First-principles data

With r2SCAN meta-GGA, we obtain for the barium gold nitride Ba12Au6N [R-3] a plasma frequency of 1.36 eV, an rms electron group velocity at EF of 2.10 ×10⁵ m/s, a ρλ of 59.5 ×10⁻¹⁶ Ω m², an ωp,min of 1.26 eV, a ħω_p (max) of 1.55 eV and a resistivity scaling figure of merit ρλ for the best axis of 48.2 ×10⁻¹⁶ Ω m².
With r2SCAN meta-GGA, we obtain for the Ba-Zn-Ga compound BaZn2Ga2 [P4/nmm] a Ga 4p orbital occupancy per atom of 3.0 and a barycentre of the filled part of the Ga 4p band referenced to the Fermi energy of -2.19 eV.
Calculations on the Nb-Ir compound Nb5Ir7 [Pmm2] with r2SCAN meta-GGA yield a cell volume per atom of 16 Å³ per atom.
With HSE06 with r2SCAN's spin-orbit shift, we obtain for a MoTe2/GaTe heterobilayer a theoretical bandgap of GaTe of 2.11 eV and a theoretical bandgap of MoTe2 of 1.37 eV.
With r2SCAN+rVV10, we obtain for the cesium cadmium plutonium sulfide Cs3CdPu2S6 [C2/m] a magnitude of the spin contribution to the plutonium magnetic moment in the presence of SOC of 4.20 Bohr magnetons and a spin contribution to the total magnetic moment with SOC of 8.69 μB per formula unit.
Calculations on GePbN2O [Cm] with DFT (PBEsol) yield a lowest zone-center optical phonon frequency (negative if imaginary) of 86.39 1/cm.
With r2SCAN meta-GGA, we obtain for the Sr-Ir compound Sr2Ir [C2/m] an interband imaginary permittivity ε″ at 0.5 eV of 34, an interband imaginary permittivity ε″ at 0.75 eV of 21, an interband imaginary permittivity ε″ at 1 eV of 17, an interband imaginary permittivity ε″ at 1.25 eV of 17, an interband imaginary permittivity ε″ at 1.5 eV of 15 and an interband imaginary permittivity ε″ at 2 eV of 11.
With DFT-LDA, we obtain for a sheet of Cu2CrS4 [P-42m] (3 layers) a VBM depth below vacuum of 5.7 eV.
With r2SCAN meta-GGA, we obtain for the gold indium antimonide Au5In2Sb2 [P-3m1] (remark: metallic, and in good metals electrons carry most of the heat) a B/G ratio of 6.34, a longitudinal acoustic velocity of 2.97 km s⁻¹, a shear-wave speed cs of 1.07 km s⁻¹, an average sound velocity of 1.22 km s⁻¹, a Debye temperature of 128 K and a κL,min of 0.36 W/m-K.
Calculations on Hg2Be3S5 [R3m] with r2SCAN meta-GGA yield an electron band mass of 0.23 m₀.
Calculations on Zn3S2Se [R3m] (under biaxial strain of +4.5% in the (0001) plane) with optPBE-vdW yield a cell volume per atom of 23 Å³ per atom.
Calculations on the Co-Pd-Sn compound Co2PdSn4 [R-3m] (under biaxial strain of +0.75% in the (0001) plane) with r2SCAN meta-GGA yield a lowest zone-center optical phonon frequency (negative if imaginary) of 89.81 1/cm.
Calculations on the La-Y-Bi compound LaYBi2 [R-3m] with r2SCAN+rVV10 yield an unscreened free-electron (Drude) plasma energy of 1.63 eV, a lowest plasmon frequency of 12.51 eV, a total solar absorptance of an opaque surface of 59 %, a daylight transmittance of a 10 nm film of 34 %, a hyperbolic bandwidth of 0.00 eV and an interband ε2 averaged over 800–2500 nm of 10.
With r2SCAN+rVV10 with HSE06 band edges, we obtain for N at the S position in thallium bismuth sulfide [R-3m] (under the most favorable growth conditions for the defect) a defect formation energy with EF halfway between the VBM and CBM of 2.75 eV.
With HSE06 + spin-orbit coupling, we obtain for n-type conduction in AgSc(SeO4)2 [C2/m] a maximum power factor divided by relaxation time at 300 K of 5.6 ×10¹⁰ W/(m K² s), a maximum power factor divided by relaxation time at 600 K of 18 ×10¹⁰ W/(m K² s) and a maximum power factor divided by relaxation time at 900 K of 29 ×10¹⁰ W/(m K² s).
Calculations on the Sc-Ti-Mn compound ScTi4Mn2 [I4/mmm] with DFT (PBEsol) (remark: the magnetic order is undecided) yield a site magnetic moment (max.) of 0.58 Bohr magnetons, a volume magnetization μ0M of 0.00 T, an absolute DOS spin polarization at EF of 0.00 % and an energy of the lowest non-ferromagnetic order relative to the ferromagnetic state of -1 meV per magnetic atom.
Calculations on La2ZrTiO4N2 [Pc] with r2SCAN meta-GGA yield a cell volume per atom of 13 Å³ per atom.
With r2SCAN meta-GGA, we obtain for the bismuth tungsten oxide Bi6WO12 [R-3] a minimum W–O interatomic distance of 1.93 Å and a minimum Bi–O interatomic distance of 2.16 Å.
Calculations on the Ti-Co-In compound Ti3Co4In [P4/mmm] with r2SCAN meta-GGA yield a reflectivity at 450 nm of 55 %, a reflectivity at 550 nm of 53 %, a reflectivity at 633 nm of 55 % and a reflectivity at 650 nm of 54 %.
Calculations on the (001) surface plane of sodium indium tin oxide NaInSnO4 [P2_1/c] with r2SCAN meta-GGA yield a VBM depth below vacuum of 4.6 eV.
Calculations on EuTaO4 [P2/c] with r2SCAN and HSE06 yield a clamped-ion dielectric permittivity ε(∞) of 4.24, an ionic contribution to the dielectric constant of 11.9, a RI of 2.06, a birefringence δ of 0.107, a sub-bandgap reflectance of 0.120 and an electronic polarizability volume of 9.45 Å³ per formula unit.
With r2SCAN+U, we obtain for K2Mn(SO4)F3 [P2_1/c] an elastic stiffness C46 of 1.2 GPa.
Calculations on the (100) surface plane of Ba3AlO4F [Pnma] (top layer O, then Ba, from the bulk band edges) with HSE06 hybrid DFT yield a VBM depth below vacuum of 5.4 eV.
With HSE06 hybrid DFT, we obtain for the Sr-Zn-In-Sn compound SrZnIn2Sn [I4mm] a density of states within about 0.4 eV of the Fermi energy of 0.236 states/eV per atom.
Calculations on the calcium nickel oxide CaNi4O8 [R-3m] with r2SCAN+DMFT at 600 K yield a relative DMFT spectral weight of the magnetic ions at the poorer gap edge (taken as 0 for no gap or a gap set by a wide band) of 0.00 %.
With r2SCAN meta-GGA, we obtain for ordered Cd0.25Zn0.75Se [Pm] a ρ of 5.359 g cm⁻³, an average nearest-neighbour interatomic distance of 2.473 Å, an a of 6.704 Å, a cell parameter along the b axis of 4.069 Å, a lattice parameter c of 7.093 Å and a conventional unit cell angle β of 90.08 degrees.
Calculations on the gallium carbide Ga5C4 [P-1] with r2SCAN meta-GGA yield a magnetic moment of 0.0 Bohr magnetons per atom.
Calculations on the Sc-Mg-Pd compound ScMg3Pd2 [Pmc2_1] with r2SCAN meta-GGA yield a density of states at the Fermi level of 0.54 per eV per atom.
With r2SCAN with HSE06 band edges, we obtain for an In antisite on the Ga site in indium gallium nitride InGa2N3 [Cmc2_1] (host decomposition products as atomic reservoirs) a defect formation energy at the valence band maximum (q = 0) of 0.39 eV.
Calculations on the (001) surface plane of tungsten aluminum silicide W3Al2Si4 [C2] with r2SCAN meta-GGA yield a surface energy of 2.2 J/m².
Calculations on 75R-silicon carbide with r2SCAN meta-GGA yield a ΔE_hull of 0.0 meV per atom, a cohesive energy (E_coh) of 6.44 eV/atom and a ρ of 3.22 g cm⁻³. As measured, SiC (R3m) has a density of 3.21 g/cm³ (75R). As measured, SiC (phase not stated) has a cohesive energy of 6.15 eV per atom.
With r2SCAN with hybrid band edges, we obtain for an a-La0.7Sr0.3O1.35/4H-SiC gate stack (remark: a learned potential made the glass; this method failed a lab check: barrier for electrons) a conduction-edge offset (La0.7Sr0.3O1.35 relative to 4H-SiC) of -0.327 eV.